Calculated properties

* Bi8CdGe7Se20 [#156]: r2SCAN+rVV10 volume of the conventional unit cell (36 atoms) 933.8 Å³, volume per atom 25.94 Å³
* C16H20O3S [Cc]: r2SCAN+rVV10 conventional cell volume 1445 Å³, number of atoms in the cell 160, volume per atom 9.030 Å³
* Ga2AlN2As [Imm2]: MACE-MPA-0 (machine-learned potential) (remark: doubtful: it relaxed to a cell whose proportions differ from the given one's by over 8%) volume of the conventional unit cell 176.3 Å³, number of atoms in the cell 12, volume per atom 14.69 Å³
* C6H2Ga2Cl2O4 [#2]: r2SCAN+D3(BJ) unit cell volume 205.7 Å³, number of atoms in the cell 16, volume per atom 12.86 Å³
* Ba3CaS4 [Cmmm]: PBEsol conventional cell volume 470.9 Å³, number of formula units Z 2
* Ti3Fe2Ni [#123]: HISS conventional cell volume 76.56 Å³, number of atoms in the cell 6
* MgZr2Ga9 [P4/mmm]: r2SCAN unit cell volume (Z = 1) 206.9 Å³
* Ni6RuZn [#141]: r2SCAN cell volume V (32 atoms) 355.5 Å³, volume per atom 11.11 Å³